{"compound": "La2GaP", "space_group": "Cmcm", "method": "r²SCAN+rVV10", "remark": "metallic, and in good metals electrons carry most of the heat", "electronic thermal conductivity at 300 K from the Wiedemann–Franz law (r2SCAN) [W m-1 K-1]": 8.3, "Pugh's ratio B/G": 1.88, "longitudinal speed of sound [km s⁻¹]": 4.43, "shear sound velocity [km s⁻¹]": 2.47, "mean sound velocity v_m [km s⁻¹]": 2.75, "Debye temperature θ_D [K]": 269, "κ_ph,min [W m-1 K-1]": 0.56}
{"compound": "N4ScTi3", "space_group": "Cmmm, #65", "method": "DFT (r2SCAN)", "remark": "metallic, and in good metals electrons carry most of the heat", "PBEsol Wiedemann-Franz electronic thermal conductivity κ_el at 300 K [W m-1 K-1]": 40, "Pugh's ratio B/G": 1.41, "longitudinal speed of sound [km s⁻¹]": 10.2, "shear sound velocity [km s⁻¹]": 6.14, "mean sound velocity v_m [km s⁻¹]": 6.79, "Debye temperature θ_D [K]": 943, "κ_ph,min [W m-1 K-1]": 2.7}
{"compound": "Al4Ti5Zn", "space_group": "P4/mmm, #123", "method": "DFT (r2SCAN)", "remark": "metallic, and in good metals electrons carry most of the heat", "Wiedemann–Franz estimate of κ_e at T = 300 K [W m-1 K-1]": 28, "Pugh's ratio B/G": 1.54, "longitudinal speed of sound [km s⁻¹]": 7.20, "shear sound velocity [km s⁻¹]": 4.25, "mean sound velocity v_m [km s⁻¹]": 4.71, "Debye temperature θ_D [K]": 556, "κ_ph,min [W m-1 K-1]": 1.4}
{"compound": "hexagonal close-packed Al", "system": "evaluated at temperature T = 300 K", "method": "DFT (r2SCAN)", "remark": "metallic, and in good metals electrons carry most of the heat; the lattice part leaves out scattering by electrons, so may be too high", "Wiedemann–Franz estimate of κ_e at T = 300 K [W m-1 K-1]": 300, "κ_L [W m-1 K-1]": 11, "isotopically pure κ_ph [W m-1 K-1]": 11, "phonon thermal conductivity for a grain size of 100 nm [W m-1 K-1]": 9.7, "thermal diffusivity of the lattice [mm²/s]": 4.7, "C_V/V [MJ/(m³ K)]": 2.34, "heat-capacity-weighted mean anharmonic linewidth relative to frequency (%)": 2.5, "experiment": "Al (Fm-3m): thermal conductivity = 237 W/(m K) (350 K)"}
{"compound": "SbZn2Zr", "space_group": "I-4m2, #119", "method": "DFT (r2SCAN)", "remark": "metallic, and in good metals electrons carry most of the heat", "Wiedemann–Franz estimate of κ_e at T = 300 K [W m-1 K-1]": 27, "Pugh's ratio B/G": 1.56, "longitudinal speed of sound [km s⁻¹]": 4.93, "shear sound velocity [km s⁻¹]": 2.90, "mean sound velocity v_m [km s⁻¹]": 3.21, "Debye temperature θ_D [K]": 361, "κ_ph,min [W m-1 K-1]": 0.85}
{"compound": "Ag2BaGaSn", "space_group": "Imm2, #44", "method": "DFT (r2SCAN)", "remark": "metallic, and in good metals electrons carry most of the heat", "PBEsol Wiedemann-Franz electronic thermal conductivity κ_el at 300 K [W m-1 K-1]": 14, "Pugh's ratio B/G": 2.60, "longitudinal speed of sound [km s⁻¹]": 3.36, "shear sound velocity [km s⁻¹]": 1.70, "mean sound velocity v_m [km s⁻¹]": 1.90, "Debye temperature θ_D [K]": 193, "κ_ph,min [W m-1 K-1]": 0.44}
{"compound": "HfNi2P2", "space_group": "P-3m1, #164", "method": "DFT (r2SCAN)", "remark": "metallic, and in good metals electrons carry most of the heat", "Wiedemann–Franz estimate of κ_e at T = 300 K [W m-1 K-1]": 33, "Pugh's ratio B/G": 2.23, "longitudinal speed of sound [km s⁻¹]": 5.74, "shear sound velocity [km s⁻¹]": 3.04, "mean sound velocity v_m [km s⁻¹]": 3.40, "Debye temperature θ_D [K]": 419, "κ_ph,min [W m-1 K-1]": 1.1}
{"compound": "IrMoTaV", "space_group": "F-43m, #216", "method": "DFT (r2SCAN)", "remark": "metallic, and in good metals electrons carry most of the heat", "Wiedemann–Franz estimate of κ_e at T = 300 K [W m-1 K-1]": 15, "Pugh's ratio B/G": 2.27, "longitudinal speed of sound [km s⁻¹]": 5.34, "shear sound velocity [km s⁻¹]": 2.81, "mean sound velocity v_m [km s⁻¹]": 3.15, "Debye temperature θ_D [K]": 378, "κ_ph,min [W m-1 K-1]": 0.99}
{"compound": "YScB4", "space_group": "P6/mmm", "method": "DFT (r2SCAN)", "remark": "metallic, and in good metals electrons carry most of the heat", "Wiedemann–Franz estimate of κ_e at T = 300 K [W m-1 K-1]": 62, "Pugh's ratio B/G": 1.00, "longitudinal speed of sound [km s⁻¹]": 9.72, "shear sound velocity [km s⁻¹]": 6.36, "mean sound velocity v_m [km s⁻¹]": 6.97, "Debye temperature θ_D [K]": 931, "κ_ph,min [W m-1 K-1]": 2.5}
{"compound": "B2RuY", "space_group": "Pnma, #62", "method": "DFT (r2SCAN)", "remark": "metallic, and in good metals electrons carry most of the heat", "Wiedemann–Franz estimate of κ_e at T = 300 K [W m-1 K-1]": 3.4, "Pugh's ratio B/G": 1.66, "longitudinal speed of sound [km s⁻¹]": 6.99, "shear sound velocity [km s⁻¹]": 4.04, "mean sound velocity v_m [km s⁻¹]": 4.48, "Debye temperature θ_D [K]": 576, "κ_ph,min [W m-1 K-1]": 1.6}
{"compound": "Ge3Sc5", "space_group": "P63/mcm, #193", "system": "evaluated at temperature T = 300 K", "method": "DFT (r2SCAN)", "remark": "metallic, and in good metals electrons carry most of the heat; the lattice part leaves out scattering by electrons, so may be too high", "Wiedemann–Franz estimate of κ_e at T = 300 K [W m-1 K-1]": 8.5, "κ_L [W m-1 K-1]": 7.0, "isotopically pure κ_ph [W m-1 K-1]": 7.4, "phonon thermal conductivity for a grain size of 100 nm [W m-1 K-1]": 4.8, "thermal diffusivity of the lattice [mm²/s]": 3.7, "C_V/V [MJ/(m³ K)]": 1.92, "heat-capacity-weighted mean anharmonic linewidth relative to frequency (%)": 0.66}
{"compound": "Ni3Ga7", "space_group": "Im-3m", "method": "DFT (r2SCAN)", "remark": "metallic, and in good metals electrons carry most of the heat", "Wiedemann–Franz estimate of κ_e at T = 300 K [W m-1 K-1]": 48, "Pugh's ratio B/G": 1.86, "longitudinal speed of sound [km s⁻¹]": 5.18, "shear sound velocity [km s⁻¹]": 2.90, "mean sound velocity v_m [km s⁻¹]": 3.23, "Debye temperature θ_D [K]": 393, "κ_ph,min [W m-1 K-1]": 1.0}
{"compound": "Hf2PbC", "space_group": "P63/mmc", "method": "DFT (r2SCAN)", "remark": "metallic, and in good metals electrons carry most of the heat", "Wiedemann–Franz estimate of κ_e at T = 300 K [W m-1 K-1]": 44, "Pugh's ratio B/G": 1.61, "longitudinal speed of sound [km s⁻¹]": 4.29, "shear sound velocity [km s⁻¹]": 2.50, "mean sound velocity v_m [km s⁻¹]": 2.77, "Debye temperature θ_D [K]": 315, "κ_ph,min [W m-1 K-1]": 0.75}